First-principles data

rhombohedral Ir$_3$Te$_6$I$_2$ [R$\bar{3}$] was studied in r2SCAN, where its magnetic moment equals 0.00 μB/formula unit.